First-principles data

Task: estimate the r2SCAN meta-GGA result for CaGeO3 (calcium metagermanate) (space group C2/c).
Answer: elastic constant C46 -1.5 GPa